DFT results

| Formula | Symmetry | Case | Functional | ε⊥ (normal to the (11-20) plane) [%] |
|---|---|---|---|---|
| GaBr2I | P6_3/mmc, #194 | biaxial ε∥ = -0.5%, (11-20) plane | DFT (r2SCAN) | 1.253 |
| Al3Ga3P4N2 | P3m1, #156 | biaxial ε∥ = -1.2%, (11-20) plane | hybrid DFT (HSE06) | 0.828 |